DFT results

Calculations on trigonal CeSiBO5 [P31] with r2SCAN+U yield a depth of the opposite-spin VBM below the overall VBM of 2.23 eV and an opposite-spin conduction band edge above the CBM of 0.88 eV.
Calculations on monoclinic Ba3Cr2O8 [C2] with r2SCAN+U yield a depth of the opposite-spin VBM below the overall VBM of 2.40 eV and an opposite-spin conduction band edge above the CBM of 0.81 eV.
Calculations on Cs3La3US8 [R-3m] with r2SCAN+rVV10 yield a depth of the opposite-spin VBM below the overall VBM of 1.63 eV and an opposite-spin conduction band edge above the CBM of 0.65 eV.
Calculations on monoclinic BaInAmO4 [P21/c] with DFT-r2SCAN yield a depth of the opposite-spin VBM below the overall VBM of 2.06 eV and an opposite-spin conduction band edge above the CBM of 0.86 eV.